Calculated properties

With PBE, we obtain for Y2ReOs3 (P63/mmc, hexagonal) a total magnetic moment per atom of 0.00 μ_B/atom. Calculations on Hf4Nb5H7 (I4mm, tetragonal) with r²SCAN yield a total magnetic moment per atom of 0.00 μ_B/atom. Calculations on NaBaPtSb (F-43m) with r²SCAN yield a total magnetic moment per atom of 0.00 μ_B/atom. With r²SCAN, we obtain for pyrochlore lutetium pyrogermanate (Fd-3m, cubic) a total magnetic moment per atom of 0.00 μ_B/atom. With r²SCAN, we obtain for Cs2IBr (R-3m, rhombohedral) a total magnetic moment per atom of 0.00 μ_B/atom. With r²SCAN, we obtain for NaTa2BS2 (P-3m1, trigonal) a total magnetic moment per atom of 0.00 μ_B/atom. With r2SCAN+rVV10, we obtain for (AsI3)(PI3) (R3, rhombohedral) a total magnetic moment per atom of 0.00 μ_B/atom. With r2SCAN+U, we obtain for CsNiF4 (P4/mmm) a total magnetic moment per atom of 0.00 μ_B/atom. Calculations on thallium phosphide (TlP) (P21/c, monoclinic) with r2SCAN+rVV10 yield a total magnetic moment per atom of 0.00 μ_B/atom. With r²SCAN, we obtain for CeThPoO6 (Cm) a total magnetic moment per atom of 0.00 μ_B/atom. Calculations on Sr6Mn3O10 (Immm, orthorhombic) with r2SCAN+U yield a total magnetic moment per atom of 0.00 μ_B/atom. Calculations on LiAu3 (I4/mmm) with r²SCAN yield a total magnetic moment per atom of 0.00 μ_B/atom. Calculations on KSc2InS4 (P2/m, monoclinic) with HSEsol yield a total magnetic moment per atom of 0.00 μ_B/atom. Calculations on Ti2CoBe (Fm-3m, cubic) with PBE yield a total magnetic moment per atom of 0.00 μ_B/atom. With PBEsol, we obtain for BaInSn4 (P6/mmm, hexagonal) a total magnetic moment per atom of 0.00 μ_B/atom. Calculations on RbK2Au3Sb2 (R-3m, rhombohedral) with r2SCAN+rVV10 yield a total magnetic moment per atom of 0.00 μ_B/atom.